Calculated properties

HfZrO4 [Cmmm]
functional: PBEsol
lowest optical phonon frequency at Γ (imaginary shown as negative): 109.9 cm^-1
isotropic average of the lattice thermal conductivity tensor at 300 K: 18.86 W m⁻¹ K⁻¹
lattice thermal conductivity (κ$_{xx}$ + κ$_{yy}$ + κ$_{zz}$)/3 at 300 K with one isotope per element: 19.03 W m⁻¹ K⁻¹

AuPdHf [C2/m]
functional: r2SCAN
lightness in the CIE L*a*b* color space: 70
a* value: -4
CIELAB b*: -4
C* value in CIELAB color space: 6

amorphous Al65La35 oxide
functional: r2SCAN+rVV10
remark: a learned potential made the glass; this method failed its lab check; its conductivities tend to be low
κ$_{AF}$ at 300 K: 0.916 W m⁻¹ K⁻¹
α(300 K): 0.404 mm²/s

CuAgLaCa [F$\bar{4}$3m]
functional: r2SCAN
density of states within about 0.2 eV of the Fermi energy: 0.726 states/eV per atom
average electron speed at the Fermi level: 4.460 10⁵ m/s
shear modulus (VRH average): 21.55 GPa
Young's modulus (Voigt–Reuss–Hill average): 56.80 GPa
elastic stiffness coefficient c$_{11}$: 78.20 GPa
elastic stiffness coefficient c$_{12}$: 38.85 GPa

AuSn on GaN(0001)
functional: r2SCAN with HSE06 band edges
remark: this method failed its lab check
Schottky barrier height for electrons: 0.97 eV
Schottky barrier height for holes: 2.18 eV

Bi$_{3}$Se$_{4}$(0001)/PtO$_{2}$(110)
functional: r2SCAN+rVV10 with HSE06 band edges
remark: this method failed a lab check: a barrier's change between two metals on one substrate
Schottky barrier height for electrons: 0.749 eV
Schottky barrier height for holes: 1.36 eV

Al$_{4}$SrS$_{7}$ [Pmn2$_{1}$]
functional: r2SCAN
first-order pressure coefficient of the electronic gap: -225 meV/GPa
calculated hydrostatic deformation potential of the gap (dE_g/dlnV): 4.50 eV
bulk modulus B: 20.0 GPa

BiSnSbO6 [P312], Si on Sb's site
functional: r2SCAN with HSE06 band edges
remark: further charges may be stable
full width at half maximum of the emission band at 300 K for electron capture at charge 0: 0.71 eV

I-42d ZnSnAs2(110) on I-42d ZnSnP2(110)
functional: r2SCAN+rVV10 with HSE06 band edges
remark: not checked against measurements
valence-band offset (ZnSnAs$_{2}$ minus ZnSnP$_{2}$): 0.47 eV
conduction-band offset (ZnSnAs$_{2}$ minus ZnSnP$_{2}$): -0.61 eV

AlTiY$_{2}$N [P4/mmm]
functional: r2SCAN
lightness in the CIE L*a*b* color space: 75
a* value: 1
CIELAB b*: 1
C* value in CIELAB color space: 1

In$_{2}$AgLa$_{3}$Se$_{8}$ [Pmc2$_{1}$]
functional: r2SCAN
formation enthalpy: -1.48 eV/atom

TaZrTlO$_{6}$ [P4$_{2}$nm]
functional: r2SCAN
energy offset between the first and second valence bands: 0.21 eV

AlAgS$_{2}$ [Aem2]
functional: HSE06
calculated band gap E$_{g}$: 1.79 eV
expt.: AlAgS2 (chalcopyrite, I-42d): band gap = 3.13 eV

SrCa2O3 [P-3m1], at 600 K
functional: r2SCAN
κ$_{L}$ ∥ a (within one 100 nm grain): 3.7 W m⁻¹ K⁻¹
lattice thermal conductivity along the b axis within a single 100 nm grain: 3.7 W m⁻¹ K⁻¹
lattice thermal conductivity κ$_{L}$ of an individual 100 nm crystallite along the c axis: 2.7 W m⁻¹ K⁻¹

Sn$_{2}$AlIn$_{2}$Mg [Ibam]
functional: vdW-DF3-opt1
remark: doubtful: it includes the strain energy of another functional's geometry
formation enthalpy: -0.01 eV/atom

C$_{10}$H$_{22}$O$_{2}$ [P2$_{1}$/c]
functional: r2SCAN+rVV10
shear modulus G: 7.6 GPa
elastic modulus (E): 19.5 GPa
Poisson's ratio σ: 0.27
ρ: 1.20 g/cm³
bulk modulus B: 13.3 GPa
A$_{U}$: 3.7

Cu2CoO3 [Pmmn], at 300 K
functional: r2SCAN+U
κ$_{L}$ ∥ a (within one 100 nm grain): 13 W m⁻¹ K⁻¹
lattice thermal conductivity along the b axis within a single 100 nm grain: 7.3 W m⁻¹ K⁻¹
lattice thermal conductivity κ$_{L}$ of an individual 100 nm crystallite along the c axis: 4.5 W m⁻¹ K⁻¹

C14H9ClN2O2 [P21]
functional: r2SCAN+rVV10
nearest-neighbour H–O distance: 0.99 angstrom
nearest-neighbour C–H distance: 1.08 angstrom
nearest-neighbour C–N distance: 1.31 angstrom
nearest-neighbour C–O distance: 1.34 angstrom
nearest-neighbour C–C distance: 1.38 angstrom
nearest-neighbour C–Cl distance: 1.73 angstrom

V₂KRb₂CsO₇ [C2/m]
functional: r2SCAN
vanadium electric field gradient (V$_{zz}$): 3.93 ×10²¹ V/m²
η of the EFG at V: 0.29
magnitude of C$_{Q}$(V): 4.94 MHz
frequency of the uppermost V NQR line: 1.05 MHz

ordered Na$_{0.5}$Li$_{0.5}$NbO$_{2}$ [P$\bar{3}$m1], 300 K
functional: r2SCAN
phonon frequency below which 50% of the heat is carried for a grain size of 100 nm: 179 cm^-1
phonon frequency below which 90% of the heat is carried for a grain size of 100 nm: 297 cm^-1

rock-salt NaCl [Fm$\bar{3}$m]
functional: AM05
shear modulus (isotropic average): 13.9 GPa
Young's modulus (isotropic average): 34.7 GPa
Poisson's ratio (polycrystalline average): 0.243
elastic stiffness coefficient c$_{11}$: 45.9 GPa
elastic stiffness coefficient c$_{12}$: 10.8 GPa
elastic stiffness coefficient c$_{13}$: 10.8 GPa
expt.: shear modulus = 14.69 GPa (polycrystal, 298 K, compacted fine pure powder), Young's modulus = 40 GPa (polycrystal, hot forged), Poisson's ratio = 0.25 (cubic, polycrystal, 293 K), C11 = 49 GPa (NaCl structure, 298 K, adiabatic), C12 = 12.3 GPa (rock-salt, single crystal, 293 K)

double perovskite InSr$_{2}$SbO$_{6}$
functional: r2SCAN
strontium electric field gradient (V$_{zz}$): -4.74 ×10²¹ V/m²
η of the EFG at Sr: 0.58
magnitude of C$_{Q}$(Sr): 35.0 MHz
frequency of the uppermost Sr NQR line: 5.67 MHz
indium electric field gradient (V$_{zz}$): 0.87 ×10²¹ V/m²
η of the EFG at In: 0.25

VNbW$_{2}$Te$_{8}$ [Imm2]
functional: PET-OMat-S (machine-learned potential)
remark: doubtful: it includes the strain energy of another functional's geometry
formation energy referenced to the P$\bar{6}$m2 phases of WVTe$_{4}$ and WNbTe$_{4}$: -4.387 meV per atom

C$_{12}$H$_{14}$Cl$_{2}$ [P2$_{1}$/c]
functional: r2SCAN+rVV10
Pugh's ratio B/G: 1.76
longitudinal speed of sound: 3.88 km s⁻¹
transverse speed of sound: 2.21 km s⁻¹
mean sound speed: 2.45 km s⁻¹
characteristic Debye temperature Θ: 349 K
κ$_{min}$: 1.1 W m⁻¹ K⁻¹